Calculated properties

crystal; symmetry; theory; result
Ga5CoTi; P4/nmm, tetragonal; r2SCAN; cell volume (Z = 2) 211.4 Å³
Na2ZnVO4; P-6m2; SevenNet-l3i5 (machine-learned potential); unit cell volume (8 atoms) 107.2 Å³
GaIn5S8; I-4, tetragonal; PBEsol; "cell volume 637.3 Å³; number of formula units Z 2"
GaInAuTi; Pmmm, orthorhombic; PBEsol; unit cell volume (Z = 1) 68.94 Å³
Hf3TiC4; P4/mmm; PBEsol; "volume of the conventional unit cell 93.63 Å³; number of formula units Z 1"
ZnCsP; P-6m2, hexagonal; PBEsol; "volume of the unit cell 81.99 Å³; number of atoms in the cell 3"
Ga4Fe3Si; P-1, triclinic; r2SCAN; volume of the unit cell (Z = 2) 216.6 Å³
TiAl2SrO6; R32, rhombohedral; r2SCAN; "volume of the unit cell (hexagonal axes) 302.1 Å³; number of formula units Z 3"
Bi2AsSe3; P3m1, trigonal; PBE+D3(BJ); "unit cell volume (Z = 2) 320.4 Å³; volume per atom 26.70 Å³"
TaInO3; C2/m, monoclinic; r2SCAN; "cell volume 680.0 Å³; number of atoms in the cell 40; volume per atom 17.00 Å³"
Nb2BP; P63/mmc, hexagonal; r2SCAN; "unit-cell volume 113.4 Å³; number of atoms in the cell 8"
In2Mg2Li; Cmcm, orthorhombic; r2SCAN; volume of the unit cell (Z = 4) 430.4 Å³
gaspéite (NiCO3); -; vdW-DF-cx; "cell volume (hexagonal axes, Z = 6) 264.9 Å³; volume per atom 8.830 Å³"
BiY2Rb2O6; C2/m, monoclinic; r2SCAN; "cell volume 412.5 Å³; number of atoms in the cell 22; volume per atom 18.75 Å³"
In5Ge; Cmmm, orthorhombic; BEEF-vdW; "cell volume 327.0 Å³; number of atoms in the cell 12"
Bi2Mg2NaK; P4mm, tetragonal; HSE06; "volume of the unit cell 189.9 Å³; number of formula units Z 1"
Sn4Pt; Ccce, orthorhombic; r2SCAN; volume of the conventional unit cell (20 atoms) 479.9 Å³
Cs3Sb7; R3m; HSEsol; "unit cell volume (hexagonal axes) 1389 Å³; number of atoms in the cell 30"
SiO2; P6222, hexagonal; PBEsol; "unit-cell volume 124.5 Å³; number of atoms in the cell 9"
CaSr3N2F2; R-3m, rhombohedral; HSE06; "conventional cell volume (hexagonal axes, 48 atoms) 873.4 Å³; volume per atom 18.19 Å³"
LiBaTeF; P4/nmm; HSE06; unit cell volume (Z = 2) 197.9 Å³
BaHf2ZrN4; R-3m; r2SCAN; unit cell volume (hexagonal axes, 24 atoms) 326.9 Å³
NbTa2K3O9; P-3m1, trigonal; optB88-vdW; unit cell volume (15 atoms) 194.2 Å³
AlGaIn2Sb4; P3m1, trigonal; PET-OMAD-S (machine-learned potential); volume of the unit cell (8 atoms) 253.2 Å³